## UN
Experimental results
Sommerfeld coefficient: 50 mJ/(mol K²)

## PbMo6S8 (powder, Chevrel phase, non-superconducting, ball-milled to about 1 um)
Experimental results
Sommerfeld coefficient: 20 mJ/(mol K²)